Simulation summary

Formula & Symmetry & Case & Method & Result \\
\hline
BaMn$_{3}$(PO$_{4}$)$_{3}$ & No. 74 & - & r2SCAN+U & electrons per atom (filled shells, O 2p) 5.1; band centre from the valence band top (filled shells, O 2p) -4.11 eV \\
YPdZn & No. 189 & - & r2SCAN meta-GGA & superconducting gap 0.41 meV; gap spread 28 %; London penetration depth 67 nm; coherence length 120 nm; Sommerfeld coefficient with phonon enhancement 8.9 mJ/(K² mol of formula units); states of both spins at Fermi level 0.75 per eV per atom \\
TeP$_{2}$O$_{6}$F$_{2}$ & No. 147 & - & HSE06+D3 & computed smallest direct gap 5.139 eV \\
Mg$_{2}$Ag$_{2}$AsP & No. 99 & 3:3 superlattice & PET-OMAD-S (machine-learned potential) & volume 17.9 Å³/atom \\